DFT results

## C₁₂H₁₀CuN₁₂ [#2]
AK13 results
net moment per formula unit: 1.00 μB

## TlMnFeCl₆ [#149]
r²SCAN+U+rVV10 results
total spin moment: 0.00 μB per formula unit

## LiYBi₂ [#129]
r2SCAN results
magnetic moment per formula unit: 0.00 μB

## CaThNb2O8 [C2]
r2SCAN results
net moment: 0.00 μB/formula unit

## Co₂AuGe₄ [#166]
r2SCAN results
magnetic moment: 0.00 μB/formula unit

## IrO2F [Cc]
r2SCAN results
total magnetization: 0.00 μB per formula unit

## KBaZrSbO6 [P4/nmm]
r2SCAN results
total magnetic moment: 0.00 μB per formula unit

## HfMnFe₆Al₄ [#12]
PBEsol results
remark: doubtful; another spin order may be lower
total magnetic moment per formula unit: 4.10 μB

## Ag₂IrBr₄F₂ [#12]
r²SCAN+rVV10 results
net magnetic moment: 1.00 μB per formula unit

## RbCuZrTeSe₂ [#63]
r²SCAN+rVV10 results
total magnetic moment: 0.00 μB per formula unit

## CrRh₂Pt [#12]
GAM results
remark: doubtful; another spin order may be lower
net moment per formula unit: 1.77 μB

## aluminium arsenite [#14]
r²SCAN+rVV10 results
total magnetization: 0.00 μB per formula unit

## SrCa3Bi4 [Pm-3m]
r2SCAN results
net magnetic moment per f.u.: 0.00 Bohr magnetons

## ZrPtP [P-6m2]
r2SCAN results
net magnetic moment: 0.00 μB per formula unit

## HMnOBr [#36]
HSE06 results
total magnetic moment: 0.00 μB/formula unit

## OsC₂O₂I₂ [#2]
r²SCAN+rVV10 results
net magnetic moment per f.u.: 0.00 Bohr magnetons

## alpha-AgSO4 [C2/c]
r2SCAN results
net magnetic moment: 0.00 μB/formula unit

## CaMn₂AsP [#11]
r²SCAN+rVV10 results
net moment per formula unit: 0.00 μB

## MoCo₄Ni₃ [#115]
PBE results
remark: another spin order may be lower
magnetic moment per formula unit: 5.59 μB

## Cs3Ca2PuCl9 [P-3m1]
r²SCAN+rVV10 results
net magnetic moment: 0.00 μB/formula unit

## Sr4TiCoO8 [Cmmm]
HSE06 results
remark: other calculations of this phase find no net moment
net magnetic moment: 1.00 μB per formula unit

## Ba2CoZnO2S2 [P3m1]
WC results
remark: another spin order may be lower
total spin moment per formula unit: 3.00 μB

## K₅Fe₂P₄ [#23]
r2SCAN results
remark: the magnetic order is undecided
net magnetic moment per f.u.: 0.00 Bohr magnetons

## Ag₈Al₆RhHfF₃₂ [#2]
r2SCAN results
remark: the magnetic order is undecided
total spin moment: 1.00 μB/formula unit